chalcopyrite MgSiP2 in I-42d
functional: RPBE
unit cell volume (16 atoms): 346.6 Å³

TiTaSi2 in P-6m2
functional: DFT (PBEsol)
volume of the unit cell: 60.65 Å³
number of atoms in the cell: 4

Sc3MnNi8 in R3m
functional: DFT (r2SCAN)
cell volume (hexagonal axes): 469.8 Å³
number of atoms in the cell: 36

TaW in Pm-3m
functional: PET-MAD-S 1.6 (machine-learned potential)
unit cell volume: 33.71 Å³
number of atoms in the cell: 2

MoCo2Al3 in P4/mmm
functional: DFT (LDA)
conventional cell volume: 73.16 Å³
number of formula units Z: 1

Na2B8O13 in P21/c
functional: r2SCAN0
unit-cell volume (Z = 4): 948.5 Å³

Hf2Ti2Ni4Si3Ge in Cm
functional: DFT (PBEsol)
unit cell volume (24 atoms): 359.1 Å³

bct Sn in I4/mmm
functional: WC
volume of the conventional unit cell: 54.49 Å³
number of atoms in the cell: 2

Sc3GaS6 in Cmc2_1
functional: DFT (PBEsol)
unit cell volume (40 atoms): 768.0 Å³
volume per atom: 19.20 Å³

BaGe2PN5 in P212121
functional: r2SCAN+rVV10
unit-cell volume: 476.6 Å³
number of atoms in the cell: 36

AlB2P2As in I-4m2
functional: DFT (PBE)
unit cell volume: 184.0 Å³
number of formula units Z: 2

IrTeI in C2/m
functional: r2SCAN+rVV10
cell volume (Z = 4): 335.6 Å³
volume per atom: 27.97 Å³

TeO2 in C2
functional: DFT (PBEsol)
cell volume: 178.6 Å³
number of formula units Z: 4

Mg6Sb2N in Fm-3m
functional: DFT (LDA)
conventional cell volume (36 atoms): 682.8 Å³

Si3Ge5 in P-43m
functional: DFT (PBE)
unit cell volume: 180.2 Å³
number of formula units Z: 1
volume per atom: 22.52 Å³

FeO(OH)·2H2O in P21
functional: r2SCAN+rVV10
unit cell volume: 165.8 Å³
number of atoms in the cell: 20

Ti4AlO2S in P-6m2
functional: hybrid DFT (HSE06)
cell volume V (Z = 1): 97.87 Å³
volume per atom: 12.23 Å³

TiTa2VC3 in R3m
functional: DFT (r2SCAN)
unit cell volume (hexagonal axes, 21 atoms): 243.3 Å³
volume per atom: 11.58 Å³

AuC4P3 in Ima2
functional: r2SCAN+D3(BJ)
conventional cell volume: 604.4 Å³
number of atoms in the cell: 32

MgHfZrZn in P4mm
functional: DFT (r2SCAN)
conventional cell volume: 81.42 Å³
number of atoms in the cell: 4

SrCo3Ru3As4 in P-6m2
functional: DFT (PBE)
volume of the conventional unit cell: 163.1 Å³
number of atoms in the cell: 11
volume per atom: 14.83 Å³

GeSb2Se2Te2 in R-3m
functional: DFT (PBEsol)
cell volume (hexagonal axes): 547.1 Å³
number of atoms in the cell: 21

Sr2RhAu3In4 in P-4m2
functional: DFT (r2SCAN)
volume of the conventional unit cell (10 atoms): 242.2 Å³

Ti2Pd3 in C2/m
functional: DFT (PBEsol)
volume of the conventional unit cell (Z = 2): 149.0 Å³
volume per atom: 14.90 Å³

BaLaCuSe4 in I4mm
functional: DFT (r2SCAN)
unit cell volume (14 atoms): 356.4 Å³

Rb2Na2PCl in R-3m
functional: PET-OMat-S (machine-learned potential)
volume of the conventional unit cell (hexagonal axes, Z = 3): 712.1 Å³

GaAlPSb in Pmm2
functional: PET-OMAD-S (machine-learned potential)
volume of the conventional unit cell: 96.94 Å³
number of formula units Z: 1

RbEuO2 in R-3m
functional: MACE-MPA-0 (machine-learned potential)
cell volume V (hexagonal axes, Z = 3): 221.7 Å³
volume per atom: 18.47 Å³

MnFePd3Ni3 in P-4m2
functional: SevenNet-0 (machine-learned potential)
volume of the conventional unit cell (Z = 1): 104.7 Å³

Sn2S3Se in P3m1
functional: optB88-vdW
unit cell volume: 148.2 Å³
number of atoms in the cell: 6
volume per atom: 24.70 Å³

SrGeS2 in P4/mmm
functional: DFT (LDA)
cell volume V: 90.25 Å³
number of atoms in the cell: 4
volume per atom: 22.56 Å³

Tl4UO5 in I4/m
functional: DFT (r2SCAN)
cell volume (20 atoms): 393.4 Å³
volume per atom: 19.67 Å³